DFT results

formula & symmetry & functional & result \\
\hline
thortveitite-type scandium disilicate & - & PET-OMAD-S (machine-learned potential) & cell volume 252.5 Å³; number of formula units Z 2 \\
Fr₅CuO₂Te & P4/mmm, #123 & LDA+U & volume of the unit cell (Z = 1) 326.7 Å³ \\
Zr₆GeSb₂ & P6̄2m, #189 & PBEsol & unit cell volume (Z = 1) 191.3 Å³; volume per atom 21.25 Å³ \\
AgInBi & R3m & r²SCAN & cell volume V (hexagonal axes, Z = 3) 228.6 Å³ \\
ZrSi₄C₃Ge₂ & P3m1, #156 & rev-vdW-DF2 & unit-cell volume 143.4 Å³; number of atoms in the cell 10; volume per atom 14.34 Å³ \\
In7Te10 & R32 & r2SCAN+rVV10 & conventional cell volume (hexagonal axes, Z = 6) 3705 Å³ \\
Ba2ScTaO6 & P4/mmm & LDA & unit cell volume 134.9 Å³; number of formula units Z 1 \\
Ti₂AlN MAX phase & - & r²SCAN & cell volume 104.5 Å³; number of atoms in the cell 8 \\